Computed values

Crystal	Space group	Case	Functional	Remark	Net moment [μB per atom]
BaMg2Ru2O7	I4/mmm, no. 139	-	DFT-r2SCAN	-	0.00
ZrCrAl6	P4/mmm	-	LDA+SOC	-	0.17
Tl2Sn2TaO5	P2_1/c, no. 14	-	DFT-r2SCAN	-	0.00
La12Co5Ru	C2/m	-	r²SCAN+rVV10	-	0.00
Mn2Pd2Be	Immm, no. 71	-	DFT-r2SCAN	-	0.00
SrVS3	Cmc21	-	DFT-PBEsol	-	0.10
MnPt5	Cmmm, no. 65	-	DFT-r2SCAN	-	0.86
Ge3As4	P-43m	-	DFT-HSE06	-	0.00
Ag2CoScF7	Imma, no. 74	-	r²SCAN+U	-	0.00
Sc6RuIn3	P2_1/m, no. 11	-	DFT-r2SCAN	-	0.00
LaTe	P63/mmc	-	r²SCAN+rVV10	-	0.00
Mg3Ni3PtO8	R-3m, no. 166	-	r²SCAN+U	-	0.00
Ir7Mn2	P-31m	-	DFT-PBEsol	not the ground state	0.31
Ru3Ge	P6_3/mmc, no. 194	-	DFT-r2SCAN	-	0.52
V4Ir5Al	P4/mmm, no. 123	-	DFT-r2SCAN	-	0.00
tetragonal spinel CuMn2O4	-	-	r²SCAN+U	-	1.00
TlInNpCl6	P4_2nm, no. 102	-	r²SCAN+U	-	0.33
Mg3MnN4	Pmn21	-	DFT-r2SCAN	-	0.12
zinc-blende MgS	-	-	HSE06+D3	-	0.00
PtAlNbO6	P1, no. 1	-	DFT-r2SCAN	-	0.00
Mo2VC	P6_3/mmc, no. 194	on the lattice of Ti2VC	r²SCAN+D3(BJ)	-	0.22
Hf3V3GeSi2	P-62m, no. 189	-	DFT (LDA)	-	0.11
CoPd2	Immm, no. 71	-	DFT-r2SCAN	-	0.91
K2FePuO6	Fm-3m, no. 225	-	r²SCAN+U	-	0.60
ordered CoIn0.5Al0.5O3	P2_12_12_1, no. 19	-	r²SCAN+U	-	0.00
double perovskite La2FeCoO6	R-3, no. 148	-2.25% uniaxial strain along [0001]	DFT-r2SCAN	-	0.50
PuCu2P2	P-3m1	-	DFT-r2SCAN	-	0.00
Zn2V2O7	P2_1/c, no. 14	-	DFT-r2SCAN	-	0.00
RuGa2Al	P4_2nm, no. 102	-	DFT-r2SCAN	-	0.00
Mg3MoN4	Fmm2, no. 42	-	DFT-r2SCAN	-	0.00
La3AuIn2	P4/mmm, no. 123	-	DFT-r2SCAN	-	0.06
LiRh4In5	Cmmm, no. 65	-	r²SCAN+rVV10	-	0.00